DFT results

crystal, symmetry, system, method, remark, result
BaLaAl, Cmcm, -, r2SCAN, -, ΔH_f -0.23 eV/atom
Ba4InI2Br, P2/m, -, r2SCAN+rVV10, -, barium 5p occupation number per atom 6.0; E_F-referenced center of mass of the occupied Ba 5p partial DOS -14.78 eV; indium 5s occupation number per atom 1.6; E_F-referenced center of mass of the occupied In 5s partial DOS -4.69 eV; indium 5p occupation number per atom 3.7; E_F-referenced center of mass of the occupied In 5p partial DOS -0.57 eV
Nb3V3Ir2, R32, -, r2SCAN, -, ε′(633 nm) -5.0; imaginary part of the dielectric constant at a wavelength of 633 nm 41
Y5CoAg4, P4/mmm, -, r2SCAN, "metallic, and in good metals electrons carry most of the heat", Pugh ratio (K/G) 2.27; longitudinal acoustic velocity 4.12 km s⁻¹; transverse sound velocity 2.17 km s⁻¹; average sound velocity 2.43 km s⁻¹; Debye temperature θ_D 254 K; lower limit of lattice thermal conductivity 0.58 W/mK
Cs2Gd6N2Te7, C2/m, at 300 K, r2SCAN+rVV10, -, cubic-to-harmonic force ratio in percent at classical thermal displacements 18; four-phonon scattering as a percentage of all scattering of heat-carrying phonons 15; Wigner coherence term as a percentage of total κ_L 10
C16H11BrO, P2_1/c, -, HISS, -, computed band gap 2.90 eV
lanthanum tantalum oxynitride (010), Fmmm, "O-terminated, with Ta2N2 beneath, from the bulk band edges", HSE06, -, conduction band minimum below the vacuum level 4.02 eV
AlGaSb2(110) contacted by Zn, -, -, r2SCAN, -, energy per unit interface area 0.68 J m⁻²
SbPS4, P-1, "interstitial Sb, in the growth that favours it most", r2SCAN+rVV10 with HSE06 band edges, further charges may be stable, formation energy (E_F = E_g/2) 1.73 eV
Pt4SiGe3, Pmm2, at the lattice parameters of Sn4SiGe3, SevenNet-l3i5 (machine-learned potential), -, minimum optical phonon frequency ω_min at the Γ point (imaginary modes negative) 24.32 cm⁻¹
LaTa2Ir2, I4/mmm, -, r2SCAN, "metallic, and in good metals electrons carry most of the heat", electronic contribution to the thermal conductivity at room temperature (Wiedemann–Franz law) 42 W/mK; Pugh ratio (K/G) 2.69; longitudinal acoustic velocity 4.16 km s⁻¹; transverse sound velocity 2.07 km s⁻¹; average sound velocity 2.32 km s⁻¹; Debye temperature θ_D 250 K; lower limit of lattice thermal conductivity 0.60 W/mK
Ti2ZrMoC4, R3m, "point defect Sc_Zr, 1 in every 4 substituted", MACE-MPA-0 (machine-learned potential), -, substitution energy 0.26 eV
PtSTe/WS2 bilayer, -, -, r2SCAN+rVV10 with HSE06 band edges, this method failed a lab check: barrier for holes, valence band offset ΔE_v (positive if lower in the top layer) -0.805 eV
tetragonal copper(I) sulfide, -, -, r2SCAN+SOC, "The undoped crystal's own electrons and holes change the coefficient by 10 μV/K or more up to 10¹⁹ per cm³ at 900 K, and the second set's often at heavier doping and lower temperature too. Those values, of which some even have their sign reversed, hang on the gap, and on giving electrons and holes the same relaxation time. r2SCAN usually makes a gap too narrow", intrinsic electrical conductivity in the a direction divided by the relaxation time at 600 K 0.0019 ×10¹⁸ per Ω m s; intrinsic electrical conductivity in the a direction divided by the relaxation time at 900 K 0.059 ×10¹⁸ per Ω m s; undoped electrical conductivity over relaxation time along the c axis at 600 K 0.0019 ×10¹⁸ per Ω m s; undoped electrical conductivity over relaxation time along the c axis at 900 K 0.059 ×10¹⁸ per Ω m s
WMoSeTe3, P-6m2, -, TASK, -, computed lowest direct bandgap 0.292 eV
ZrPt2Cu, Pmmn, -, r2SCAN, -, calculated density 14.40 g cm⁻³; E_compound − E_competing phases -24 meV per atom; cohesive energy per atom 6.13 eV/atom; N(E_F) 0.35 per eV per atom